lanthanum platinum silicide (LaPtSi2) (Cmcm, No. 63) / r2SCAN / cell volume V: 315.0 Å³ / number of formula units Z: 4
indium sulfide (In3S4) (P-43m, No. 215) / OFR2 / cell volume V: 188.3 Å³ / number of formula units Z: 1
C8H10 (P21/c, No. 14) / r2SCAN+rVV10 / cell volume V (72 atoms): 604.1 Å³
vanadium niobium sulfide (VNbS4) (P-6m2, No. 187) / rVV10 / cell volume V (6 atoms): 114.4 Å³
barium tin sulfide (BaSnS2) (P21/c, No. 14) / r2SCAN / cell volume V (16 atoms): 478.6 Å³
NiAs-type TiS / PET-OMAD-S (machine-learned potential) / cell volume V (Z = 2): 57.01 Å³
CuGeO3 (R3c, No. 161) / PBEsol / cell volume V (hexagonal axes, Z = 6): 288.3 Å³ / volume per atom: 9.611 Å³
intermetallic W3Mo3Al2 (R32, No. 155) / PBEsol / cell volume V (hexagonal axes, 24 atoms): 360.8 Å³ / volume per atom: 15.03 Å³
molybdenum tungsten sulfide (MoWS6) (P4cc, No. 103) / HSE06+D3 / cell volume V: 384.4 Å³ / number of formula units Z: 2
intermetallic ScRh4In4 (R-3m, No. 166) / r2SCAN / cell volume V (hexagonal axes): 484.6 Å³ / number of atoms in the cell: 27
inverse perovskite La3InN / RPBE / cell volume V (Z = 1): 140.4 Å³
intermetallic CeZrRe3Os (P-3m1, No. 164) / PBE / cell volume V (Z = 2): 217.9 Å³